Simulation summary

Crystal	Space group	System	Method	Remark	Result
AgClSSr	P4/nmm, tetragonal	uniaxial ε_[001] = +2.4%, ε⊥ = 0	DFT (PBEsol)	doubtful	static k value 41.0
F₂O₄PPa	Pmmn, orthorhombic	-	r²SCAN+rVV10	-	E_vac − E_CBM (monolayer) 5.40 eV; single-layer thickness (outermost atoms, center to center) 6.38 Å; interlayer spacing in the crystal 7.08 Å; shortest interlayer contact 3.01 Å
V2Mo	-	(110) film, about 11 Å thick	HSE12s	-	density of states N(E) averaged over approximately EF ± 0.2 eV 0.833 states/eV per atom
Ta-Pd-Sn compound TaPd₆Sn	P4/mmm, tetragonal	-	MACE-MPA-0 (machine-learned potential)	-	arithmetic mean of the Voigt and Reuss shear moduli 69.22 GPa; E_VRH 182.5 GPa; elastic stiffness coefficient c11 253.7 GPa; elastic stiffness coefficient c12 126.7 GPa; elastic stiffness coefficient c13 127.2 GPa; elastic stiffness coefficient c33 235.7 GPa
O₅SZr	C2/c, monoclinic	-	r²SCAN shifted to the HSE06 gap	-	direct absorption onset at α = 1 μm⁻¹ 5.91 eV; calculated absorption threshold measured from the band-gap energy 0.06 eV; direct absorption onset at α = 10 μm⁻¹ 6.18 eV; optical absorption coefficient for vertical transitions at a wavelength of 589 nm 0.00 per μm; photovoltaic efficiency limit of a 0.5 μm film from direct optical transitions 0.0 %
KO₇P₂Y	Cmcm, orthorhombic	-	r2SCAN meta-GGA	-	mh* along a 2.4 m0; hole mass along the b-axis 2.5 m0; c-axis hole effective mass 22 m0
InAl₂Sb₃ (indium aluminum antimonide)	Cc, monoclinic	-	r²SCAN+rVV10	-	modulus of rigidity 28.7 GPa; Young's modulus 73.0 GPa; Poisson ratio (ν) 0.27; mass per unit volume 4.80 g/cm3; bulk modulus (K) 53.6 GPa; universal anisotropy factor AU 0.50
Ag3PdF8	R-3m	-	r2SCAN meta-GGA	-	modulus of rigidity 16.6 GPa; Young's modulus 46.1 GPa; Poisson ratio (ν) 0.39; mass per unit volume 5.88 g/cm3; bulk modulus (K) 69.2 GPa; universal anisotropy factor AU 1.7
In2Ga2P3Bi	R3m	-	HSE06 hybrid DFT	-	calculated bandgap energy 0.00 eV
BLa₆N₃O₆	Cmcm, orthorhombic	free carriers (electrons)	HSE06 with spin–orbit coupling	-	S (600 K, doping 1e+18 cm⁻³) -543 uV/K; S (600 K, doping 1e+19 cm⁻³) -346 uV/K; S (600 K, doping 1e+20 cm⁻³) -154 uV/K
PdTi₂S₄ (palladium titanium sulfide)	Fd-3m, cubic	-	r2SCAN meta-GGA	-	localized surface plasmon resonance quality factor −ε1/ε2 at 633 nm 0.13; fraction of incident sunlight absorbed by an opaque specimen 53 %; visible light transmittance of a 10 nm film 38 %; ⟨ε2^inter⟩ (800–2500 nm) 22
HfZrO4	Pc	Sc on Hf's site next to Sc on Hf's site, an ordered alloy	HSE06 hybrid DFT	-	metastable (-1/0) thermodynamic transition level above the valence band edge 1.64 eV; metastable (-1/0) thermodynamic transition level below the conduction band edge 3.94 eV; metastable (-2/-1) thermodynamic transition level above the valence band edge 1.03 eV; metastable (-2/-1) thermodynamic transition level below the conduction band edge 4.56 eV